AgLa2O6Pt (C2/m) / DFT-HSE06 / sizes of the largest moments within atomic spheres (Ag): 0.44 μB / sizes of the largest moments within atomic spheres (O): 0.12 μB